Compound & Symmetry & Case & Method & Remark & Result \\
\hline
Ni3(O2)4 & R-3 & - & r2SCAN meta-GGA & - & largest atomic moment 1.39 μB; magnetisation 0.13 T; size of the spin polarisation at Fermi level 38 %; lead of parallel spins over the best other order -20 meV per magnetic atom \\
CuTaS3 & Pnma & electrons & r2SCAN + SOC & The undoped crystal's own electrons and holes change the coefficient by 10 μV/K or more up to 10¹⁹ per cm³ at 600 K and up to 10²⁰ at 900 K, and the second set's often at heavier doping and lower temperature too. Those values hang on the gap, and on giving electrons and holes the same relaxation time. r2SCAN usually makes a gap too narrow & highest power factor over relaxation time (300 K) 11 ×10¹⁰ W/(m K² s); highest power factor over relaxation time (600 K) 22 ×10¹⁰ W/(m K² s); highest power factor over relaxation time (900 K) 34 ×10¹⁰ W/(m K² s) \\